DFT results

| formula | symmetry | case | functional | result |
|---|---|---|---|---|
| cubic Sc₁₂Pt₆In | Im3̄, #204 | - | r²SCAN | DOS at the Fermi level (SOC included) 0.67 per eV per atom |
| Sc₀.₂₅Mg₀.₇₅Pd₃ | Pm3̄m, #221 | random alloy | r²SCAN | mixing energy 1.6 meV/atom; interaction parameter of mixing Ω_mix 0.034 eV per shared site; density 9.44 g/cm³; excess volume relative to Vegard's law 0.1 % |
| distorted infinite-layer CaFeO₂ | - | - | GW (G0W0 from r²SCAN) | theoretical VBM–CBM gap 2.17 eV |
| tetragonal Al₃P₂As | I4̄m2, #119 | - | DFT-LDA | lowest zone-center optical phonon frequency (negative if imaginary) 106.2 1/cm |